DFT results

r2SCAN+U predicts that MnZr(BO₃)₂ (R3̄, no. 148) has a cell volume V (hexagonal axes) of 312.6 Å³ and a number of formula units Z of 3.
MACE-MPA-0 (machine-learned potential) gives GeTe₂ (I4̄2d, no. 122) (remark: doubtful: it relaxed to a cell whose proportions differ from the given one's by over 8%) a cell volume V of 422.6 Å³ and a number of formula units Z of 4.
DFT (r2SCAN) gives Ruddlesden-Popper Ba2ZrO4 (I4/mmm) a cell volume V of 237.3 Å³ and a number of formula units Z of 2.
DFT-PBE gives wurtzite ZnSe (P6₃mc, no. 186) a cell volume V of 94.59 Å³, a number of formula units Z of 2 and a volume per atom of 23.65 Å³.
SevenNet-l3i5 (machine-learned potential) predicts that HfSnO₄ (P2₁/c, no. 14) has a cell volume V of 152.2 Å³ and a number of atoms in the cell of 12.
vdW-DF-cx predicts that CaCuO2 (Cmmm) has a cell volume V of 187.6 Å³ and a number of atoms in the cell of 16.
DFT (r2SCAN) gives ZnZrSb₂O₈ (P2, no. 3) a cell volume V (Z = 1) of 140.2 Å³.
r2SCAN+U+rVV10 gives Cs₃Mn₂F₉ (C2, no. 5) a cell volume V of 508.5 Å³ and a number of atoms in the cell of 28.
DFT (r2SCAN) gives Mg6AgIn (P-6m2) a cell volume V of 167.5 Å³ and a number of formula units Z of 1.
DFT (r2SCAN) gives WTiSn2Te8 (C2/m) a cell volume V of 769.8 Å³ and a number of formula units Z of 2.
MACE-MPA-0 (machine-learned potential) gives CsSr₂AsCl₂ (P6̄m2, no. 187) a cell volume V of 212.2 Å³ and a number of atoms in the cell of 6.
DFT (r2SCAN) gives RbMnZnAs2 (Pnma) a cell volume V of 467.8 Å³ and a number of formula units Z of 4.
PBE+D3(BJ) predicts that Ga₄N₃P (Pmm2, no. 25) has a cell volume V of 120.9 Å³ and a number of atoms in the cell of 8.
DFT (r2SCAN) gives NbCrRu (Amm2, no. 38) a cell volume V (24 atoms) of 354.5 Å³ and a volume per atom of 14.77 Å³.
DFT (r2SCAN) gives HfWO₅ (Pm, no. 6) a cell volume V (Z = 1) of 95.21 Å³.
PET-MAD-S 1.6 (machine-learned potential) predicts that Y₆CSe₃S₂ (C2/m, no. 12) has a cell volume V (24 atoms) of 524.2 Å³.
hybrid DFT (HSE06) predicts that YSbO₄ (P2/c, no. 13) has a cell volume V (Z = 2) of 152.4 Å³.
HSEsol predicts that Nb₃GaN (Cmcm, no. 63) has a cell volume V (Z = 4) of 281.3 Å³.
rVV10 gives MgSnO3 (I4/mcm) a cell volume V (20 atoms) of 247.1 Å³.
PET-MAD-S 1.6 (machine-learned potential) gives A15 Nb₃Al (Pm3̄n, no. 223) a cell volume V (8 atoms) of 140.1 Å³.
DFT-PBEsol predicts that trigonal LiNbO₃ has a cell volume V (hexagonal axes, Z = 6) of 317.9 Å³.
DFT (r2SCAN) predicts that Pb₂MgO₅ (Cmcm, no. 63) has a cell volume V of 465.6 Å³, a number of formula units Z of 4 and a volume per atom of 14.55 Å³.
DFT (r2SCAN) predicts that LaPd₂H₂ (P6/mmm, no. 191) has a cell volume V of 69.90 Å³ and a number of formula units Z of 1.
DFT (r2SCAN) gives Be₃₂Se₃₁S (P4̄3m, no. 215) a cell volume V of 1098 Å³ and a number of formula units Z of 1.
DFT-PBEsol gives NiCu (Cmmm, no. 65) a cell volume V (Z = 2) of 43.40 Å³ and a volume per atom of 10.85 Å³.
r2SCAN+D3(BJ)-ATM gives BaHfBi₂O₈ (C2/m, no. 12) a cell volume V (Z = 2) of 377.3 Å³ and a volume per atom of 15.72 Å³.
r2SCAN+rVV10 predicts that Mg₂MnHgTe₄ (P3m1, no. 156) (remark: not the ground state) has a cell volume V (8 atoms) of 266.3 Å³.
r2SCAN+U gives BaCaCoF₆ (P3̄1c, no. 163) a cell volume V of 307.4 Å³, a number of formula units Z of 2 and a volume per atom of 17.08 Å³.
DFT (r2SCAN) gives LaZnO₂ (P1̄, no. 2) a cell volume V (Z = 16) of 964.5 Å³ and a volume per atom of 15.07 Å³.
MACE-MPA-0 (machine-learned potential) gives KLi2As (Pmmn) a cell volume V of 191.3 Å³ and a number of atoms in the cell of 8.
optB86b-vdW gives (H₃O)NO₃ (R3, no. 146) a cell volume V (hexagonal axes) of 223.4 Å³, a number of formula units Z of 3 and a volume per atom of 9.310 Å³.
PBE+D3 gives beta-MnS (F-43m) (remark: D3 may have made this false) a cell volume V (8 atoms) of 155.2 Å³.